Calculations on Bi<sub>2</sub>CoTiO<sub>6</sub> (bismuth cobalt titanium oxide) (space group P2<sub>1</sub>/c) with r2SCAN+U yield a Néel temperature of 7.6 K, a molecular-field ordering temperature of 11 K, a Θ<sub>CW</sub> of -9.5 K, a magnon energy bandwidth of 2.1 meV, a spin-wave velocity along the fastest direction of 1.4 km s⁻¹ and a lowest magnon propagation speed of 1.1 km s⁻¹.
With r2SCAN+U, we obtain for Rb<sub>3</sub>CdNi<sub>2</sub>F<sub>9</sub> (rubidium cadmium nickel fluoride) (space group P-3m1) a Néel temperature of 58 K, a molecular-field ordering temperature of 113 K, a Θ<sub>CW</sub> of -126 K, a magnon energy bandwidth of 28 meV, a spin-wave velocity along the fastest direction of 10 km s⁻¹ and a lowest magnon propagation speed of 6.8 km s⁻¹.
With r2SCAN+U+rVV10, we obtain for Tl2CrCl5 (space group P4/mmm) a Néel temperature of 25 K, a molecular-field ordering temperature of 69 K, a Θ<sub>CW</sub> of -74 K, a magnon energy bandwidth of 12 meV, a spin-wave velocity along the fastest direction of 7.8 km s⁻¹ and a lowest magnon propagation speed of 2.6 km s⁻¹.
With r2SCAN+U, we obtain for Co<sub>2</sub>O<sub>6</sub>SbZn (space group P1) a Néel temperature of 64 K, a molecular-field ordering temperature of 98 K, a Θ<sub>CW</sub> of -7.8 K, a magnon energy bandwidth of 29 meV, a spin-wave velocity along the fastest direction of 6.3 km s⁻¹ and a lowest magnon propagation speed of 3.4 km s⁻¹.
With r²SCAN, we obtain for CsFeP<sub>2</sub>S<sub>7</sub> (space group C2) a Néel temperature of 42 K, a molecular-field ordering temperature of 99 K, a Θ<sub>CW</sub> of -115 K, a magnon energy bandwidth of 11 meV and a spin-wave velocity along the fastest direction of 7.8 km s⁻¹.
Calculations on CsGdS<sub>4</sub>Si (space group P2<sub>1</sub>2<sub>1</sub>2<sub>1</sub>) with r2SCAN+rVV10 yield a Néel temperature of 0.16 K, a molecular-field ordering temperature of 1.2 K, a Θ<sub>CW</sub> of -0.88 K, a magnon energy bandwidth of 0.11 meV and a spin-wave velocity along the fastest direction of 0.023 km s⁻¹.
Calculations on Mg<sub>2</sub>Co<sub>3</sub>CrS<sub>8</sub> (magnesium cobalt chromium sulfide) (space group R-3m) with r²SCAN yield a Néel temperature of 35 K, a molecular-field ordering temperature of 52 K, a Θ<sub>CW</sub> of -67 K, a magnon energy bandwidth of 10 meV, a spin-wave velocity along the fastest direction of 8.8 km s⁻¹ and a lowest magnon propagation speed of 3.5 km s⁻¹.
Calculations on G-phase Al<sub>12</sub>Mn with r²SCAN yield a Néel temperature of 463 K and a molecular-field ordering temperature of 594 K.
When Ba3Fe2MoO9 (hexagonal perovskite, P63/mmc) is measured, the Néel temperature is 160 K. Calculations on Ba<sub>3</sub>Fe<sub>2</sub>MoO<sub>9</sub> (barium iron molybdenum oxide) (space group P-3m1) with r²SCAN yield a Néel temperature of 466 K, a molecular-field ordering temperature of 938 K, a Θ<sub>CW</sub> of -947 K, a magnon energy bandwidth of 103 meV, a spin-wave velocity along the fastest direction of 38 km s⁻¹ and a lowest magnon propagation speed of 16 km s⁻¹.
Calculations on Ruddlesden-Popper F<sub>7</sub>K<sub>3</sub>Ni<sub>2</sub> with r2SCAN+U yield a Néel temperature of 119 K, a molecular-field ordering temperature of 226 K, a Θ<sub>CW</sub> of -237 K, a magnon energy bandwidth of 58 meV and a spin-wave velocity along the fastest direction of 23 km s⁻¹.
With r2SCAN+U, we obtain for NiO<sub>5</sub>Se<sub>2</sub> (space group C2/c) a Néel temperature of 22 K, a molecular-field ordering temperature of 32 K, a Θ<sub>CW</sub> of -24 K, a magnon energy bandwidth of 9.4 meV, a spin-wave velocity along the fastest direction of 4.1 km s⁻¹ and a lowest magnon propagation speed of 2.1 km s⁻¹.
With r2SCAN+U, we obtain for CaFeGe<sub>2</sub>O<sub>6</sub> (space group C2/c) a Néel temperature of 21 K, a molecular-field ordering temperature of 37 K, a Θ<sub>CW</sub> of 17 K, a magnon energy bandwidth of 8.2 meV, a spin-wave velocity along the fastest direction of 1.0 km s⁻¹ and a lowest magnon propagation speed of 0.80 km s⁻¹.
With r2SCAN+U+rVV10, we obtain for NaCuCo<sub>2</sub>Cl<sub>6</sub> (sodium copper cobalt chloride) (space group C2/c) a Néel temperature of 20 K, a molecular-field ordering temperature of 41 K, a Θ<sub>CW</sub> of -40 K, a magnon energy bandwidth of 7.2 meV, a spin-wave velocity along the fastest direction of 3.5 km s⁻¹ and a lowest magnon propagation speed of 1.9 km s⁻¹.
With r²SCAN, we obtain for CrCoZn2 (space group P4mm) a Néel temperature of 1130 K, a molecular-field ordering temperature of 1750 K, a Θ<sub>CW</sub> of -2090 K, a magnon energy bandwidth of 344 meV, a spin-wave velocity along the fastest direction of 110 km s⁻¹ and a lowest magnon propagation speed of 69 km s⁻¹.
With r2SCAN+U, we obtain for As<sub>2</sub>Co<sub>2</sub>CuO<sub>8</sub> (space group P-1) a Néel temperature of 35 K, a molecular-field ordering temperature of 57 K, a Θ<sub>CW</sub> of -38 K, a magnon energy bandwidth of 39 meV, a spin-wave velocity along the fastest direction of 2.6 km s⁻¹ and a lowest magnon propagation speed of 1.2 km s⁻¹.
Calculations on Ag<sub>2</sub>PdRuF<sub>8</sub> (silver palladium ruthenium fluoride) (space group P-1) with r²SCAN yield a Néel temperature of 4.8 K, a molecular-field ordering temperature of 6.7 K, a Θ<sub>CW</sub> of -3.0 K, a magnon energy bandwidth of 2.2 meV, a spin-wave velocity along the fastest direction of 0.83 km s⁻¹ and a lowest magnon propagation speed of 0.62 km s⁻¹.
Calculations on Zn2CoF6 (space group R3) with r2SCAN+U yield a Néel temperature of 0.31 K, a molecular-field ordering temperature of 0.86 K, a Θ<sub>CW</sub> of -2.4 K, a magnon energy bandwidth of 0.28 meV and a spin-wave velocity along the fastest direction of 0.16 km s⁻¹.
With r2SCAN+rVV10, we obtain for C8H12MnN10O2 (space group Cc) a Néel temperature of 5.5 K, a molecular-field ordering temperature of 8.8 K, a Θ<sub>CW</sub> of -8.8 K, a magnon energy bandwidth of 0.91 meV, a spin-wave velocity along the fastest direction of 0.62 km s⁻¹ and a lowest magnon propagation speed of 0.31 km s⁻¹.
Calculations on Cu<sub>2</sub>Fe<sub>2</sub>O<sub>5</sub>Se<sub>2</sub>Sr<sub>3</sub> (space group I4/mmm) with r²SCAN yield a Néel temperature of 653 K, a molecular-field ordering temperature of 1400 K, a Θ<sub>CW</sub> of -1500 K, a magnon energy bandwidth of 150 meV and a spin-wave velocity along the fastest direction of 53 km s⁻¹.
Calculations on LiMgIrO<sub>4</sub> (lithium magnesium iridium oxide) (space group Imma) with r²SCAN yield a Néel temperature of 91 K, a molecular-field ordering temperature of 122 K, a Θ<sub>CW</sub> of -49 K, a magnon energy bandwidth of 48 meV, a spin-wave velocity along the fastest direction of 14 km s⁻¹ and a lowest magnon propagation speed of 7.3 km s⁻¹.
With r²SCAN, we obtain for ThFe<sub>2</sub>Si<sub>2</sub> (thorium iron silicide) (space group I4/mmm) (remark: With all its spins parallel, the crystal lies 43 meV per spin above this order in r2SCAN, which is far less than in the model. So its spins don't follow the model, and none of these values can be relied on) a Néel temperature of 347 K, a molecular-field ordering temperature of 470 K, a Θ<sub>CW</sub> of -282 K, a magnon energy bandwidth of 487 meV and a spin-wave velocity along the fastest direction of 91 km s⁻¹.
With r²SCAN, we obtain for CaFeOSe (space group Pnma) a Néel temperature of 231 K, a molecular-field ordering temperature of 575 K, a Θ<sub>CW</sub> of -466 K, a magnon energy bandwidth of 82 meV, a spin-wave velocity along the fastest direction of 30 km s⁻¹ and a lowest magnon propagation speed of 8.9 km s⁻¹.
When MoF3 (R-3c) is measured, the Néel temperature is 185 K (NMR). With r2SCAN+U, we obtain for MoF<sub>3</sub> (molybdenum fluoride) (space group Pm-3m) a Néel temperature of 256 K, a molecular-field ordering temperature of 355 K, a Θ<sub>CW</sub> of -362 K, a magnon energy bandwidth of 61 meV and a spin-wave velocity along the fastest direction of 22 km s⁻¹.
With r²SCAN, we obtain for CsVP2S7 (space group C2) a Néel temperature of 4.3 K, a molecular-field ordering temperature of 12 K, a Θ<sub>CW</sub> of -15 K, a magnon energy bandwidth of 3.5 meV and a spin-wave velocity along the fastest direction of 2.5 km s⁻¹.
With r²SCAN, we obtain for Sr<sub>2</sub>CoScO<sub>5</sub> (strontium cobalt scandium oxide) (space group P2<sub>1</sub>) a Néel temperature of 130 K, a molecular-field ordering temperature of 404 K, a Θ<sub>CW</sub> of -364 K, a magnon energy bandwidth of 57 meV, a spin-wave velocity along the fastest direction of 28 km s⁻¹ and a lowest magnon propagation speed of 5.0 km s⁻¹.
Measurements on Ba2FeWO6 (double perovskite, Fm-3m) find a Néel temperature of 20 K (polycrystal, neutron powder diffraction). Calculations on Ba2FeWO6 (space group Immm) with r2SCAN+U yield a Néel temperature of 11 K, a molecular-field ordering temperature of 22 K and a Θ<sub>CW</sub> of -28 K.
With r2SCAN+U+rVV10, we obtain for Tl<sub>2</sub>MoCl<sub>6</sub> (thallium molybdenum chloride) (space group I4/mmm) a Néel temperature of 13 K, a molecular-field ordering temperature of 18 K, a Θ<sub>CW</sub> of -22 K, a magnon energy bandwidth of 5.2 meV, a spin-wave velocity along the fastest direction of 4.0 km s⁻¹ and a lowest magnon propagation speed of 2.3 km s⁻¹.
Calculations on CsAcMnSe3 (space group Cmcm) with r²SCAN yield a Néel temperature of 32 K, a molecular-field ordering temperature of 112 K, a Θ<sub>CW</sub> of -145 K, a magnon energy bandwidth of 13 meV, a spin-wave velocity along the fastest direction of 9.1 km s⁻¹ and a lowest magnon propagation speed of 0.21 km s⁻¹.
Calculations on MnGe2F6 (space group P21/c) with r2SCAN+U yield a Néel temperature of 2.3 K, a molecular-field ordering temperature of 2.9 K, a Θ<sub>CW</sub> of -1.6 K, a magnon energy bandwidth of 0.36 meV, a spin-wave velocity along the fastest direction of 0.18 km s⁻¹ and a lowest magnon propagation speed of 0.11 km s⁻¹.
Calculations on K<sub>2</sub>NiMo<sub>2</sub>O<sub>8</sub> (potassium nickel molybdenum oxide) (space group Cmce) with r2SCAN+U yield a Néel temperature of 1.3 K, a molecular-field ordering temperature of 14 K, a Θ<sub>CW</sub> of -11 K, a magnon energy bandwidth of 1.9 meV and a spin-wave velocity along the fastest direction of 1.0 km s⁻¹.
With r2SCAN+rVV10, we obtain for Cl<sub>12</sub>GeRb<sub>4</sub>Rh (space group P4/mmm) a Néel temperature of 20 K, a molecular-field ordering temperature of 48 K, a Θ<sub>CW</sub> of -48 K, a magnon energy bandwidth of 25 meV and a spin-wave velocity along the fastest direction of 18 km s⁻¹.
Calculations on Ti2FeB2 (space group Cmmm) with r²SCAN yield a Néel temperature of 450 K, a molecular-field ordering temperature of 657 K, a Θ<sub>CW</sub> of 591 K and a spin-wave velocity along the fastest direction of 23 km s⁻¹.